## orthorhombic FrEuMnSe$_3$ in Cmcm, orthorhombic
r2SCAN+rVV10 results
Fr-site V$_{zz}$: 13.0 ×10²¹ V/m²
electric field gradient asymmetry η at the francium nucleus: 0.44
Eu-site V$_{zz}$: 4.76 ×10²¹ V/m²
electric field gradient asymmetry η at the europium nucleus: 0.06
absolute value of the nuclear quadrupole coupling constant of europium: 104 MHz
highest nuclear quadrupole resonance frequency of europium: 31.2 MHz

## orthorhombic Ag$_5$Ga$_4$ in Immm, orthorhombic
r2SCAN meta-GGA results
Ga-site V$_{zz}$: -1.72 ×10²¹ V/m²
electric field gradient asymmetry η at the gallium nucleus: 0.37
absolute value of the nuclear quadrupole coupling constant of gallium: 7.10 MHz
highest nuclear quadrupole resonance frequency of gallium: 3.63 MHz

## rhombohedral SrNi$_2$Ir in R3m, rhombohedral
r2SCAN meta-GGA results
Sr-site V$_{zz}$: -10.6 ×10²¹ V/m²
electric field gradient asymmetry η at the strontium nucleus: 0.00
absolute value of the nuclear quadrupole coupling constant of strontium: 78.1 MHz
highest nuclear quadrupole resonance frequency of strontium: 13.0 MHz

## monoclinic Ca$_2$Au$_7$Al$_3$ in P2/m, monoclinic
r2SCAN meta-GGA results
Ca-site V$_{zz}$: 2.37 ×10²¹ V/m²
electric field gradient asymmetry η at the calcium nucleus: 0.50
absolute value of the nuclear quadrupole coupling constant of calcium: 2.34 MHz
highest nuclear quadrupole resonance frequency of calcium: 0.488 MHz

## tetragonal PdGaSb in P4$_2$/mmc, tetragonal
r2SCAN meta-GGA results
Pd-site V$_{zz}$: 1.14 ×10²¹ V/m²
electric field gradient asymmetry η at the palladium nucleus: 0.23
absolute value of the nuclear quadrupole coupling constant of palladium: 18.2 MHz
highest nuclear quadrupole resonance frequency of palladium: 5.41 MHz
Ga-site V$_{zz}$: -2.41 ×10²¹ V/m²
electric field gradient asymmetry η at the gallium nucleus: 0.00

## orthorhombic ZrO(SO$_4$) in Pnma, orthorhombic
r2SCAN meta-GGA results
Zr-site V$_{zz}$: 6.60 ×10²¹ V/m²
electric field gradient asymmetry η at the zirconium nucleus: 0.27
absolute value of the nuclear quadrupole coupling constant of zirconium: 28.1 MHz
highest nuclear quadrupole resonance frequency of zirconium: 8.31 MHz
S-site V$_{zz}$: -1.04 ×10²¹ V/m²
electric field gradient asymmetry η at the sulfur nucleus: 0.94

## monoclinic KNaTl$_2$O$_2$ in Cm, monoclinic
r2SCAN meta-GGA results
K-site V$_{zz}$: -1.37 ×10²¹ V/m²
electric field gradient asymmetry η at the potassium nucleus: 0.22
absolute value of the nuclear quadrupole coupling constant of potassium: 2.00 MHz
highest nuclear quadrupole resonance frequency of potassium: 1.01 MHz
Na-site V$_{zz}$: 1.35 ×10²¹ V/m²
electric field gradient asymmetry η at the sodium nucleus: 0.07

## Ba2SrSnSe4 in P2/m
r2SCAN+rVV10 results
Sr-site V$_{zz}$: 1.24 ×10²¹ V/m²
electric field gradient asymmetry η at the strontium nucleus: 0.15
absolute value of the nuclear quadrupole coupling constant of strontium: 9.13 MHz
highest nuclear quadrupole resonance frequency of strontium: 1.52 MHz
Sn-site V$_{zz}$: 0.37 ×10²¹ V/m²
electric field gradient asymmetry η at the tin nucleus: 0.20

## monoclinic CaGd$_2$Te$_4$ in P2/m, monoclinic
r2SCAN+rVV10 results
Ca-site V$_{zz}$: -1.00 ×10²¹ V/m²
electric field gradient asymmetry η at the calcium nucleus: 0.12
absolute value of the nuclear quadrupole coupling constant of calcium: 0.989 MHz
highest nuclear quadrupole resonance frequency of calcium: 0.212 MHz

## orthorhombic Rb$_2$NiBr$_2$Cl$_2$ in Cmmm, orthorhombic
r2SCAN+U+rVV10 results
Cl-site V$_{zz}$: 10.0 ×10²¹ V/m²
electric field gradient asymmetry η at the chlorine nucleus: 0.45
absolute value of the nuclear quadrupole coupling constant of chlorine: 19.8 MHz
highest nuclear quadrupole resonance frequency of chlorine: 10.2 MHz

## orthorhombic Ba$_2$MgGa$_2$ in Immm, orthorhombic
r2SCAN meta-GGA results
Ba-site V$_{zz}$: -3.65 ×10²¹ V/m²
electric field gradient asymmetry η at the barium nucleus: 0.62
absolute value of the nuclear quadrupole coupling constant of barium: 20.8 MHz
highest nuclear quadrupole resonance frequency of barium: 11.1 MHz
Mg-site V$_{zz}$: 2.82 ×10²¹ V/m²
electric field gradient asymmetry η at the magnesium nucleus: 0.73

## Sc2TiNbN4 in P2/m
r2SCAN meta-GGA results
Ti-site V$_{zz}$: -1.15 ×10²¹ V/m²
electric field gradient asymmetry η at the titanium nucleus: 0.47
absolute value of the nuclear quadrupole coupling constant of titanium: 6.85 MHz
highest nuclear quadrupole resonance frequency of titanium: 1.43 MHz
Nb-site V$_{zz}$: -1.89 ×10²¹ V/m²
electric field gradient asymmetry η at the niobium nucleus: 0.88

## orthorhombic LaY$_2$Pd in Cmcm, orthorhombic
r2SCAN meta-GGA results
La-site V$_{zz}$: -7.99 ×10²¹ V/m²
electric field gradient asymmetry η at the lanthanum nucleus: 0.22
absolute value of the nuclear quadrupole coupling constant of lanthanum: 39.8 MHz
highest nuclear quadrupole resonance frequency of lanthanum: 8.48 MHz
Y-site V$_{zz}$: 1.52 ×10²¹ V/m²
electric field gradient asymmetry η at the yttrium nucleus: 0.61

## monoclinic C$_7$H$_7$LiO$_4$ in P2$_1$/c, monoclinic
r2SCAN+rVV10 results
Li-site V$_{zz}$: 0.073 ×10²¹ V/m²
electric field gradient asymmetry η at the lithium nucleus: 0.67
absolute value of the nuclear quadrupole coupling constant of lithium: 0.070 MHz
highest nuclear quadrupole resonance frequency of lithium: 0.038 MHz

## tetragonal LaYPd$_4$Si$_4$ in P4/mmm, tetragonal
r2SCAN meta-GGA results
La-site V$_{zz}$: 1.38 ×10²¹ V/m²
electric field gradient asymmetry η at the lanthanum nucleus: 0.00
absolute value of the nuclear quadrupole coupling constant of lanthanum: 6.87 MHz
highest nuclear quadrupole resonance frequency of lanthanum: 1.47 MHz
Y-site V$_{zz}$: -1.22 ×10²¹ V/m²
electric field gradient asymmetry η at the yttrium nucleus: 0.00

## monoclinic CaZrTi$_2$O$_7$ in C2/c, monoclinic
r2SCAN meta-GGA results
Ca-site V$_{zz}$: -1.12 ×10²¹ V/m²
electric field gradient asymmetry η at the calcium nucleus: 0.60
absolute value of the nuclear quadrupole coupling constant of calcium: 1.11 MHz
highest nuclear quadrupole resonance frequency of calcium: 0.228 MHz
Zr-site V$_{zz}$: 4.56 ×10²¹ V/m²
electric field gradient asymmetry η at the zirconium nucleus: 0.45

## hexagonal Hf$_2$SnB in P6$_3$/mmc, hexagonal
r2SCAN meta-GGA results
B-site V$_{zz}$: 0.19 ×10²¹ V/m²
electric field gradient asymmetry η at the boron nucleus: 0.00
absolute value of the nuclear quadrupole coupling constant of boron: 0.182 MHz
highest nuclear quadrupole resonance frequency of boron: 0.091 MHz

## orthorhombic U$_3$Fe$_4$Ge$_4$ in Immm, orthorhombic
r2SCAN meta-GGA results
Fe-site V$_{zz}$: -4.15 ×10²¹ V/m²
electric field gradient asymmetry η at the iron nucleus: 0.35

## triclinic C$_{13}$H$_{13}$ClN$_4$O in P-1, triclinic
r2SCAN+rVV10 results
O-site V$_{zz}$: -18.0 ×10²¹ V/m²
electric field gradient asymmetry η at the oxygen nucleus: 0.18
absolute value of the nuclear quadrupole coupling constant of oxygen: 11.2 MHz
highest nuclear quadrupole resonance frequency of oxygen: 3.32 MHz
Cl-site V$_{zz}$: 34.4 ×10²¹ V/m²
electric field gradient asymmetry η at the chlorine nucleus: 0.28

## orthorhombic LaIr$_2$Ga$_5$ in Immm, orthorhombic
r2SCAN meta-GGA results
La-site V$_{zz}$: 14.8 ×10²¹ V/m²
electric field gradient asymmetry η at the lanthanum nucleus: 0.21
absolute value of the nuclear quadrupole coupling constant of lanthanum: 73.7 MHz
highest nuclear quadrupole resonance frequency of lanthanum: 15.7 MHz

## monoclinic Sr$_3$AgZn$_3$ in C2/m, monoclinic
r2SCAN meta-GGA results
Ag-site V$_{zz}$: 3.80 ×10²¹ V/m²
electric field gradient asymmetry η at the silver nucleus: 0.06

## clinopyroxene CaFeGe$_2$O$_6$
r2SCAN+U results
Ca-site V$_{zz}$: -2.67 ×10²¹ V/m²
electric field gradient asymmetry η at the calcium nucleus: 0.94
absolute value of the nuclear quadrupole coupling constant of calcium: 2.64 MHz
highest nuclear quadrupole resonance frequency of calcium: 0.511 MHz
Fe-site V$_{zz}$: 19.9 ×10²¹ V/m²
electric field gradient asymmetry η at the iron nucleus: 0.16

## tetragonal Sr$_2$MgIn$_{12}$ in P4/nbm, tetragonal
r2SCAN meta-GGA results
Sr-site V$_{zz}$: -1.13 ×10²¹ V/m²
electric field gradient asymmetry η at the strontium nucleus: 1
absolute value of the nuclear quadrupole coupling constant of strontium: 8.34 MHz
highest nuclear quadrupole resonance frequency of strontium: 1.27 MHz
Mg-site V$_{zz}$: -0.32 ×10²¹ V/m²
electric field gradient asymmetry η at the magnesium nucleus: 0.00

## orthorhombic Cs$_2$LiGaAs$_2$ in Ibam, orthorhombic
r2SCAN+rVV10 results
As-site V$_{zz}$: -12.1 ×10²¹ V/m²
electric field gradient asymmetry η at the arsenic nucleus: 0.24
absolute value of the nuclear quadrupole coupling constant of arsenic: 91.3 MHz
highest nuclear quadrupole resonance frequency of arsenic: 46.1 MHz

## tetragonal Sc$_2$Ru$_5$B$_2$Sb in P4/mbm, tetragonal
r2SCAN meta-GGA results
Sc-site V$_{zz}$: -2.31 ×10²¹ V/m²
electric field gradient asymmetry η at the scandium nucleus: 0.33
absolute value of the nuclear quadrupole coupling constant of scandium: 12.3 MHz
highest nuclear quadrupole resonance frequency of scandium: 2.61 MHz
B-site V$_{zz}$: 0.09 ×10²¹ V/m²
electric field gradient asymmetry η at the boron nucleus: 0.17

## CaLaCu2 in P63/mmc
r2SCAN meta-GGA results
Ca-site V$_{zz}$: 2.55 ×10²¹ V/m²
electric field gradient asymmetry η at the calcium nucleus: 0.00
absolute value of the nuclear quadrupole coupling constant of calcium: 2.51 MHz
highest nuclear quadrupole resonance frequency of calcium: 0.538 MHz
La-site V$_{zz}$: -2.01 ×10²¹ V/m²
electric field gradient asymmetry η at the lanthanum nucleus: 0.00

## orthorhombic Mn$_2$Rh in Cmcm, orthorhombic
r2SCAN meta-GGA results
Rh-site V$_{zz}$: 1.95 ×10²¹ V/m²
electric field gradient asymmetry η at the rhodium nucleus: 0.33

## orthorhombic La$_6$AsP$_4$ in Cmcm, orthorhombic
r2SCAN+rVV10 results
As-site V$_{zz}$: 6.16 ×10²¹ V/m²
electric field gradient asymmetry η at the arsenic nucleus: 0.66
absolute value of the nuclear quadrupole coupling constant of arsenic: 46.3 MHz
highest nuclear quadrupole resonance frequency of arsenic: 24.8 MHz

## rhombohedral Ra$_3$Mn$_2$O$_8$ in R-3m, rhombohedral
r2SCAN+U results
Mn-site V$_{zz}$: 0.65 ×10²¹ V/m²
electric field gradient asymmetry η at the manganese nucleus: 0.00
absolute value of the nuclear quadrupole coupling constant of manganese: 5.21 MHz
highest nuclear quadrupole resonance frequency of manganese: 1.56 MHz

## triclinic C$_{14}$H$_{16}$N$_4$S$_2$Si in P-1, triclinic
r2SCAN+rVV10 results
Si-site V$_{zz}$: -5.31 ×10²¹ V/m²
electric field gradient asymmetry η at the silicon nucleus: 0.87

## LaPdGa2Al in I-4m2
r2SCAN meta-GGA results
La-site V$_{zz}$: 3.46 ×10²¹ V/m²
electric field gradient asymmetry η at the lanthanum nucleus: 0.00
absolute value of the nuclear quadrupole coupling constant of lanthanum: 17.2 MHz
highest nuclear quadrupole resonance frequency of lanthanum: 3.69 MHz
Pd-site V$_{zz}$: -2.44 ×10²¹ V/m²
electric field gradient asymmetry η at the palladium nucleus: 0.00

## Rb2Mn3Se4 in Ibam
r2SCAN+rVV10 results
Rb-site V$_{zz}$: 1.24 ×10²¹ V/m²
electric field gradient asymmetry η at the rubidium nucleus: 0.82
absolute value of the nuclear quadrupole coupling constant of rubidium: 3.99 MHz
highest nuclear quadrupole resonance frequency of rubidium: 2.21 MHz
Se-site V$_{zz}$: -6.31 ×10²¹ V/m²
electric field gradient asymmetry η at the selenium nucleus: 0.18